pyrite-type MnTe2 (Pa-3) was studied in r²SCAN+rVV10, where its 50 K vibrational entropy equals 20.4 J/(mol K), its 100 K vibrational entropy equals 54.0 J/(mol K), its 200 K vibrational entropy equals 99.6 J/(mol K), its 298 K vibrational entropy equals 128.4 J/(mol K), its 600 K vibrational entropy equals 180.0 J/(mol K) and its 1000 K vibrational entropy equals 218.1 J/(mol K). As measured, it has a standard entropy of 34.66 cal/(mol K) (298.15 K, from heat capacity).
Within DFT-r2SCAN, tetragonal SrAg₂P₄O₁₂ (P4/nbm, tetragonal) is found to have a 50 K vibrational entropy of 44 J/(mol K), a 100 K vibrational entropy of 124 J/(mol K), a 200 K vibrational entropy of 264 J/(mol K), a 298 K vibrational entropy of 378 J/(mol K), a 600 K vibrational entropy of 635 J/(mol K) and a 1000 K vibrational entropy of 855 J/(mol K).
Within DFT-r2SCAN, cubic ZnCo₂Te₄ (Fd3̄m, cubic) is found to have a 50 K vibrational entropy of 25.9 J/(mol K), a 100 K vibrational entropy of 84.7 J/(mol K), a 200 K vibrational entropy of 180.6 J/(mol K), a 298 K vibrational entropy of 245.0 J/(mol K), a 600 K vibrational entropy of 363.3 J/(mol K) and a 1000 K vibrational entropy of 451.5 J/(mol K).
monoclinic K₂LiVO₄ (C2/m, monoclinic) was studied in DFT-r2SCAN, where its 50 K vibrational entropy equals 18.4 J/(mol K), its 100 K vibrational entropy equals 60.0 J/(mol K), its 200 K vibrational entropy equals 134.4 J/(mol K), its 298 K vibrational entropy equals 192.0 J/(mol K), its 600 K vibrational entropy equals 312.0 J/(mol K) and its 1000 K vibrational entropy equals 409.6 J/(mol K).
Within r²SCAN+U+rVV10, orthorhombic Cs₂CoCl₄ (cesium tetrachlorocobaltate) (Pnma, orthorhombic) is found to have a 50 K vibrational entropy of 72.8 J/(mol K), a 100 K vibrational entropy of 151.9 J/(mol K), a 200 K vibrational entropy of 254.1 J/(mol K), a 298 K vibrational entropy of 319.9 J/(mol K), a 600 K vibrational entropy of 438.9 J/(mol K) and a 1000 K vibrational entropy of 527.1 J/(mol K).
B31 nickel monosilicide (NiSi) was studied in DFT-r2SCAN, where its 50 K vibrational entropy equals 1.4 J/(mol K), its 100 K vibrational entropy equals 9.2 J/(mol K), its 200 K vibrational entropy equals 28.8 J/(mol K), its 298 K vibrational entropy equals 45.0 J/(mol K), its 600 K vibrational entropy equals 77.2 J/(mol K) and its 1000 K vibrational entropy equals 102.0 J/(mol K). In experiments on it, the standard entropy is 44.4 J/(mol K) (298 K).
monoclinic Ca₃Hf₂ZrN₆ (C2/m, monoclinic) was studied in DFT-r2SCAN, where its 50 K vibrational entropy equals 12 J/(mol K), its 100 K vibrational entropy equals 52 J/(mol K), its 200 K vibrational entropy equals 148 J/(mol K), its 298 K vibrational entropy equals 233 J/(mol K), its 600 K vibrational entropy equals 416 J/(mol K) and its 1000 K vibrational entropy equals 564 J/(mol K).
tetragonal YIr₂Si₂ (P4/nmm, tetragonal) was studied in DFT-r2SCAN, where its 50 K vibrational entropy equals 15.5 J/(mol K), its 100 K vibrational entropy equals 49.5 J/(mol K), its 200 K vibrational entropy equals 108.5 J/(mol K), its 298 K vibrational entropy equals 151.0 J/(mol K), its 600 K vibrational entropy equals 233.5 J/(mol K) and its 1000 K vibrational entropy equals 296.5 J/(mol K).
hexagonal Cs₂TiGe₃O₉ (P6₃/m, hexagonal) was studied in DFT-r2SCAN, where its 50 K vibrational entropy equals 40 J/(mol K), its 100 K vibrational entropy equals 116 J/(mol K), its 200 K vibrational entropy equals 246 J/(mol K), its 298 K vibrational entropy equals 351 J/(mol K), its 600 K vibrational entropy equals 573 J/(mol K) and its 1000 K vibrational entropy equals 753 J/(mol K).
Within r²SCAN+U, tetragonal Cs₂MnF₅ (P4/mmm, tetragonal) is found to have a 50 K vibrational entropy of 46.4 J/(mol K), a 100 K vibrational entropy of 107.2 J/(mol K), a 200 K vibrational entropy of 202.4 J/(mol K), a 298 K vibrational entropy of 269.6 J/(mol K), a 600 K vibrational entropy of 400.0 J/(mol K) and a 1000 K vibrational entropy of 499.2 J/(mol K).
4H-barium manganite (BaMnO3) was studied in r²SCAN+U, where its 50 K vibrational entropy equals 7.0 J/(mol K), its 100 K vibrational entropy equals 25.5 J/(mol K), its 200 K vibrational entropy equals 66.5 J/(mol K), its 298 K vibrational entropy equals 101.5 J/(mol K), its 600 K vibrational entropy equals 178.0 J/(mol K) and its 1000 K vibrational entropy equals 239.0 J/(mol K).
Within DFT-r2SCAN, hexagonal manganese antimonide (MnSb) is found to have a 50 K vibrational entropy of 9.6 J/(mol K), a 100 K vibrational entropy of 28.8 J/(mol K), a 200 K vibrational entropy of 57.6 J/(mol K), a 298 K vibrational entropy of 76.4 J/(mol K), a 600 K vibrational entropy of 110.6 J/(mol K) and a 1000 K vibrational entropy of 135.8 J/(mol K). As measured, it has a standard entropy of 92.5 J/(mol K) (hexagonal, 298 K).
Within DFT-r2SCAN, monoclinic SnGeO₃ (C2/c, monoclinic) is found to have a 50 K vibrational entropy of 11.0 J/(mol K), a 100 K vibrational entropy of 36.0 J/(mol K), a 200 K vibrational entropy of 82.5 J/(mol K), a 298 K vibrational entropy of 118.5 J/(mol K), a 600 K vibrational entropy of 193.5 J/(mol K) and a 1000 K vibrational entropy of 254.5 J/(mol K).
Within DFT-r2SCAN, monoclinic Na₂UO₂Se₂ (C2/m, monoclinic) is found to have a 50 K vibrational entropy of 35.0 J/(mol K), a 100 K vibrational entropy of 93.8 J/(mol K), a 200 K vibrational entropy of 182.7 J/(mol K), a 298 K vibrational entropy of 242.9 J/(mol K), a 600 K vibrational entropy of 357.7 J/(mol K) and a 1000 K vibrational entropy of 445.2 J/(mol K).
HfCuGe (I4/mmm) was studied in DFT-r2SCAN, where its 50 K vibrational entropy equals 9.0 J/(mol K), its 100 K vibrational entropy equals 33.6 J/(mol K), its 200 K vibrational entropy equals 74.7 J/(mol K), its 298 K vibrational entropy equals 102.0 J/(mol K), its 600 K vibrational entropy equals 153.0 J/(mol K) and its 1000 K vibrational entropy equals 190.8 J/(mol K).
Within DFT-r2SCAN, tetragonal Mn₃Pt (P4̄m2, tetragonal) is found to have a 50 K vibrational entropy of 11.2 J/(mol K), a 100 K vibrational entropy of 42.4 J/(mol K), a 200 K vibrational entropy of 96.0 J/(mol K), a 298 K vibrational entropy of 132.4 J/(mol K), a 600 K vibrational entropy of 200.0 J/(mol K) and a 1000 K vibrational entropy of 250.4 J/(mol K).
Within DFT-r2SCAN, triclinic ZnAl₂SeS₃ (P1, triclinic) is found to have a 50 K vibrational entropy of 16.8 J/(mol K), a 100 K vibrational entropy of 55.3 J/(mol K), a 200 K vibrational entropy of 128.8 J/(mol K), a 298 K vibrational entropy of 185.5 J/(mol K), a 600 K vibrational entropy of 298.2 J/(mol K) and a 1000 K vibrational entropy of 385.7 J/(mol K).
Within DFT-r2SCAN, monoclinic TlSbF₄ (P2₁/c, monoclinic) is found to have a 50 K vibrational entropy of 47.4 J/(mol K), a 100 K vibrational entropy of 97.8 J/(mol K), a 200 K vibrational entropy of 171.6 J/(mol K), a 298 K vibrational entropy of 223.2 J/(mol K), a 600 K vibrational entropy of 322.2 J/(mol K) and a 1000 K vibrational entropy of 397.2 J/(mol K).
cubic HfNH (F4̄3m, cubic) was studied in DFT-r2SCAN, where its 50 K vibrational entropy equals 3.9 J/(mol K), its 100 K vibrational entropy equals 13.8 J/(mol K), its 200 K vibrational entropy equals 31.5 J/(mol K), its 298 K vibrational entropy equals 46.5 J/(mol K), its 600 K vibrational entropy equals 82.2 J/(mol K) and its 1000 K vibrational entropy equals 115.2 J/(mol K).
rhombohedral CaSc₃(BO₃)₄ (R32, rhombohedral) was studied in DFT-r2SCAN, where its 50 K vibrational entropy equals 16 J/(mol K), its 100 K vibrational entropy equals 72 J/(mol K), its 200 K vibrational entropy equals 206 J/(mol K), its 298 K vibrational entropy equals 324 J/(mol K), its 600 K vibrational entropy equals 592 J/(mol K) and its 1000 K vibrational entropy equals 822 J/(mol K).
Within DFT-r2SCAN, rhombohedral NaBiF₆ (sodium hexafluorobismuthate) (R3̄, rhombohedral) is found to have a 50 K vibrational entropy of 37.6 J/(mol K), a 100 K vibrational entropy of 89.6 J/(mol K), a 200 K vibrational entropy of 176.0 J/(mol K), a 298 K vibrational entropy of 240.0 J/(mol K), a 600 K vibrational entropy of 367.2 J/(mol K) and a 1000 K vibrational entropy of 466.4 J/(mol K).
Within r²SCAN+rVV10, monoclinic C₁₆H₁₂FeN₆S₄ (P2₁/c, monoclinic) is found to have a 50 K vibrational entropy of 78 J/(mol K), a 100 K vibrational entropy of 195 J/(mol K), a 200 K vibrational entropy of 386 J/(mol K), a 298 K vibrational entropy of 546 J/(mol K), a 600 K vibrational entropy of 928 J/(mol K) and a 1000 K vibrational entropy of 1299 J/(mol K).
rhombohedral Li(O₂)₄ (R3̄m, rhombohedral) was studied in DFT-r2SCAN, where its 50 K vibrational entropy equals 26.1 J/(mol K), its 100 K vibrational entropy equals 84.6 J/(mol K), its 200 K vibrational entropy equals 184.5 J/(mol K), its 298 K vibrational entropy equals 253.8 J/(mol K), its 600 K vibrational entropy equals 387.0 J/(mol K) and its 1000 K vibrational entropy equals 493.2 J/(mol K).
Within DFT-r2SCAN, monoclinic ScSeS (C2/m, monoclinic) is found to have a 50 K vibrational entropy of 9.0 J/(mol K), a 100 K vibrational entropy of 29.7 J/(mol K), a 200 K vibrational entropy of 66.9 J/(mol K), a 298 K vibrational entropy of 93.3 J/(mol K), a 600 K vibrational entropy of 143.4 J/(mol K) and a 1000 K vibrational entropy of 181.2 J/(mol K).